Computed values

1. cubic magnesium nitride: a fit to the RPA's screening (on r2SCAN's bands) screening parameter 1.27 Å⁻¹
2. samarium cobalt boride (SmCo4B) (space group No. 191): r2SCAN (remark: 4f moments left out) d ln M/d ln V 1.36, hydrostatic bulk modulus 159 GPa
3. Sn3Si (space group P2221): r2SCAN net magnetic moment μ 0.00 μB per atom
4. cesium lithium mercury fluoride (CsLiHgF6) (space group No. 149): r2SCAN+D3(BJ)-ATM volume per atom 18.4 Å³/atom
5. Mg6AuGa2 (space group P-62m): r2SCAN Ga-site Vzz 8.72 ×10²¹ V/m², quadrupole asymmetry parameter for gallium 0.00, size of the Ga NMR quadrupolar coupling CQ 36.0 MHz, frequency of the uppermost Ga NQR line 18.0 MHz
6. CuFe0.25Al0.75S2 (space group No. 122), randomly substituted solid solution: r2SCAN average magnitude of the local Fe spin moment (atomic spheres) 3.45 Bohr magnetons
7. La2IrAu3Al4 intermetallic (space group No. 115): r2SCAN plasma frequency ωp 4.06 eV, root-mean-square Fermi velocity 5.07 ×10⁵ m/s, ρ0λ product 15.7 ×10⁻¹⁶ Ω m², minimum plasma frequency 2.19 eV, largest principal plasma frequency 4.72 eV, figure of merit ρλ along the optimal transport axis 11.6 ×10⁻¹⁶ Ω m²
8. La3Pt3Zn intermetallic (space group No. 63): r2SCAN ε″ (interband, 3 eV) 8.6, ε″ (interband, 5 eV) 8.6
9. calcium ytterbium indium sulfide (CaYbInS4) (space group No. 62): r2SCAN+rVV10 E_hull 46 meV/atom, cohesive energy per atom 4.48 eV/atom, mass density 4.27 g cm⁻³, DFT+SOC formation energy -1.720 eV/atom
10. Au4BiSb (space group Amm2): r2SCAN CIELAB lightness L* 82, CIELAB a* (+ red, − green) 2, CIE 1976 b* coordinate 0.00, CIE 1976 a,b chroma 2
11. BaNb3O7N (space group No. 8): HSE06 E_f -2.61 eV/atom
12. Ti2Pt2NiCuAl2 (space group No. 115), at 2.5 GPa: PBEsol relative volume variation -1.293 %
13. potassium sodium indium phosphide (K2NaInP2) (space group No. 72): r2SCAN+rVV10 root-mean-square displacement of indium atoms along a at 298 K 0.104 angstrom, RMS atomic displacement (In, b axis, 298 K) 0.113 angstrom, root-mean-square displacement of indium along the c axis at 298 K 0.096 angstrom, root-mean-square displacement of phosphorus atoms along a at 298 K 0.110 angstrom, RMS atomic displacement (P, b axis, 298 K) 0.117 angstrom, root-mean-square displacement of phosphorus along the c axis at 298 K 0.107 angstrom
14. Na6CrFeSi2C2O14 (space group No. 6): MN12-SX (remark: not the ground state) net magnetic moment μ 0.31 μB per atom
15. MoMnPd4 intermetallic (space group No. 123): r2SCAN mean atoms-in-molecules (AIM) charge on Mo 0.75 e, mean atoms-in-molecules (AIM) charge on Mn 0.82 e, mean atoms-in-molecules (AIM) charge on Pd -0.39 e
16. CdGe2SiP4 (space group No. 42): PBEsol volume per atom 19.8 Å³/atom